First-principles data

DFT (r2SCAN) predicts that Pb2O(SeO4) (C2/m) has a cell volume V of 531.2 Å³, a number of formula units Z of 4 and a volume per atom of 16.60 Å³.
HISS+SOC gives CaPdPtAu4 (I-4m2) a cell volume V of 258.6 Å³ and a number of atoms in the cell of 14.
DFT (PBE) gives PdSi3Ti2V2 (Pmmm) a cell volume V of 111.3 Å³, a number of atoms in the cell of 8 and a volume per atom of 13.91 Å³.
DFT (r2SCAN) gives Ag2BaO2 (I41/amd) a cell volume V of 371.4 Å³ and a number of formula units Z of 4.